monoclinic C6H6NNaO3S (P2_1/c, #14) by r2SCAN+rVV10 -> elastic constant C44 10.3 GPa, elastic constant C55 5.5 GPa, elastic constant C66 5.9 GPa, elastic constant C15 -7.1 GPa, elastic constant C25 -1.6 GPa, elastic constant C35 -3.2 GPa
rhombohedral O3PdZn (R-3, #148) by r2SCAN meta-GGA -> elastic constant C11 309 GPa, elastic constant C12 152 GPa, elastic constant C13 136 GPa, elastic constant C33 221 GPa, elastic constant C44 38.5 GPa, elastic constant C14 11.8 GPa